MoWC (space group P-3m1) by HSE06 -> unit cell volume 73.92 Å³, number of atoms in the cell 6, volume per atom 12.32 Å³
Zr4B2SbS (space group P-6m2) by vdW-DF -> unit cell volume (Z = 1) 148.0 Å³
GaRu6Ge (space group P-6m2) by HSE06 -> unit cell volume 108.0 Å³, number of formula units Z 1
AlGe2Si2As (space group P3m1) by r2SCAN -> unit cell volume 393.7 Å³, number of formula units Z 3
Ru2TaMg (space group Fm-3m) by r2SCAN -> unit cell volume (Z = 4) 240.6 Å³
Sn2Cr (space group Fddd) by r2SCAN -> unit cell volume 910.3 Å³, number of formula units Z 16, volume per atom 18.96 Å³
uranium arsenide (UAs) (space group P6_3/mmc) by LDA -> unit cell volume (Z = 2) 112.9 Å³
SnHfS2Te2 (space group P-3m1) by LDA -> unit cell volume 145.3 Å³, number of formula units Z 1